Simulation summary

RbYbBr3 [Pnma] by r²SCAN+rVV10 → average electron effective mass 0.33 m0
MgVB4 [P6/mmm] by r²SCAN (remark: The state that began with all its spins parallel has moments of quite other sizes, and lies 41 meV per spin above this order in r2SCAN, which is far less than in the model. So its spins don't follow the model, and none of these values can be relied on) → Weiss temperature θ_W -448 K
Ga2Al3BSb2As4 [Cm] by r²SCAN → enthalpy of mixing ΔH_mix from the Cm end members Ga2Al3BAs6 and Ga2Al3BSb6 52.06 meV/atom
C6H18I6N2Pb [P2_1/c] by r²SCAN+rVV10 → bulk modulus K 14 GPa
Sr2Ag3 [Immm] by r²SCAN → interband part of Im ε(ω) at a photon energy of 0.5 eV 75, interband part of Im ε(ω) at a photon energy of 0.75 eV 49, interband part of Im ε(ω) at a photon energy of 1 eV 28, interband part of Im ε(ω) at a photon energy of 1.25 eV 20, interband part of Im ε(ω) at a photon energy of 1.5 eV 13, interband part of Im ε(ω) at a photon energy of 2 eV 7.2
C7H4Cl5FOTi [P21/c] by r²SCAN+rVV10 → calculated band gap 2.22 eV
HfCuAl2 [Cmcm] by r²SCAN → average Hf Bader charge 1.28 e, average Cu Bader charge -2.40 e, average Al Bader charge 0.56 e
Ti2FeGa2 [I41/amd] by r²SCAN → plasma frequency ω_p 1.28 eV, √⟨v_F²⟩ 2.30 ×10⁵ m/s, figure of merit ρ_0λ 73.0 ×10⁻¹⁶ Ω m², minimum plasma frequency 0.97 eV, largest principal value of ω_p 1.41 eV, ρλ along the most favorable axis 62.2 ×10⁻¹⁶ Ω m²
Cs5AuI4 [C2/m] by r²SCAN+rVV10 → net magnetization 0.00 μB per atom
LaAl3S6 [R3] by PBEsol → formation energy -1.29 eV/atom
Ti2ZrVGe2 [P-4m2] by HSEsol → calculated band gap 0.00 eV
BaCa3Pd8 [P3m1] by r²SCAN → color coordinate L* 77, CIELAB a* (+ red, − green) -1, CIELAB b* 1, chroma C* 1